First-principles data

According to r2SCAN+U, orthorhombic KMnF3 (potassium manganese fluoride) (#62) has a principal component of the electric field gradient at the potassium site of 0.82 ×10²¹ V/m², a potassium electric field gradient (EFG) asymmetry parameter of 0.88, a magnitude of C_Q(K) of 1.19 MHz, a highest pure quadrupole resonance frequency of potassium of 0.668 MHz, a principal component of the electric field gradient at the manganese site of -0.137 ×10²¹ V/m² and a manganese electric field gradient (EFG) asymmetry parameter of 0.91. At the HISS level, ZrSnSSe3 (Cm) (+1.6% biaxial strain in the (100) plane) (remark: doubtful) shows a computed energy band gap of 0.6 eV.